Calculated properties

Formula & Symmetry & System & Theory & Remark & Result \\
\hline
B2 YIr & Pm-3m, no. 221 & - & LDA & - & density of states within about 0.4 eV of the Fermi level 0.397 states/eV per atom \\
CoNi3Al4 & Im-3m, no. 229 & - & revTPSS & - & density of states within about 0.4 eV of the Fermi level 0.456 states/eV per atom; spin polarisation near the Fermi level -12.91 % \\
rock-salt TiC & - & - & PBE & - & density of states within about 0.4 eV of the Fermi level 0.165 states/eV per atom; Drude plasma energy (mean over directions) 3.584 eV; resistivity times mean free path, ρλ (mean over directions) 23.38 10⁻¹⁶ Ω m² \\
Pt2ZnCoO4 & P2/m & P substituting for O (next to 1 Co, 1 Pt and 2 Zn), 1 in 16 & r2SCAN & doubtful & density of states within about 0.4 eV of the Fermi level 0.384 states/eV per atom \\
Pt2SeSTe2 & P3m1 & 1 + 1 superlattice & LDA & - & density of states within about 0.4 eV of the Fermi level 0.309 states/eV per atom \\
L21 MnCo2Ge & - & Ni-on-Co substitution (Ni_Co), 25% Ni-doped & r2SCAN & - & density of states within about 0.4 eV of the Fermi level 0.247 states/eV per atom; net spin moment of the cell 11 μB; largest spin moment on one atom 3.393 μB \\
LiCu3In2 & P-6m2 & - & PW91 & - & density of states within about 0.4 eV of the Fermi level 0.370 states/eV per atom \\
InAlBAs3 & P3m1, no. 156 & neutral As antisite on the Al site (As_Al), supercell size: 24 atoms & PBE+D3 & - & density of states within about 0.4 eV of the Fermi level 0.162 states/eV per atom \\
InLiO & P4/mmm & under -1.5% of biaxial strain in the (001) plane (on the ordered crystal's own axes) & PBEsol & - & density of states within about 0.4 eV of the Fermi level 0.167 states/eV per atom \\
Pd & Fm-3m & - & vdW-DF & doubtful & density of states within about 0.4 eV of the Fermi level 1.722 states/eV per atom \\
TaNb3As2P2 & Pmm2, no. 25 & - & rSCAN & - & density of states within about 0.4 eV of the Fermi level 0.206 states/eV per atom \\
V2NbBC2 & P3m1 & - & WC & - & density of states within about 0.4 eV of the Fermi level 0.512 states/eV per atom \\
Nb & Im-3m, no. 229 & - & MS2 & - & density of states within about 0.4 eV of the Fermi level 1.337 states/eV per atom \\
CeC3O6H3 & R3m, no. 160 & +2% (0001) biaxial strain & r2SCAN & - & density of states within about 0.4 eV of the Fermi level 0.219 states/eV per atom; spin polarisation near the Fermi level 100 %; largest spin moment on one atom 0.967 μB \\
B1 CdO & - & - & LDA & doubtful & density of states within about 0.4 eV of the Fermi level 0.046 states/eV per atom \\
VN & P63/mmc & - & PBEsol+U & - & density of states within about 0.4 eV of the Fermi level 0.321 states/eV per atom \\